Computed values

* Ba₄Bi₂O [I4mm, no. 107]: r2SCAN and r2SCAN+rVV10 refractive index for light polarized perpendicular to the c axis 3.007, refractive index nc (E ∥ c) 2.902
* SrCaTiO₄ [I4mm, no. 107]: r2SCAN refractive index for light polarized perpendicular to the c axis 2.155, refractive index nc (E ∥ c) 2.120
* RbSbB2O6 [Cc]: r2SCAN refractive index n for polarisation along θ = 46° from z, φ = 180° from x 1.646, refractive index nb (E ∥ b) 1.714, refractive index n for polarisation along θ = 44° from z, φ = 0° from x 1.736
* ZnIn2SnO6 [R3]: r2SCAN refractive index for light polarized perpendicular to the c axis 2.107, refractive index nc (E ∥ c) 2.055
* BaSrMgAsP [Cmc21]: r2SCAN na 2.752, refractive index nb (E ∥ b) 2.733, refractive index nc (E ∥ c) 2.731
* CuAlP2Se6 [R3]: r2SCAN refractive index for light polarized perpendicular to the c axis 3.066, refractive index nc (E ∥ c) 2.237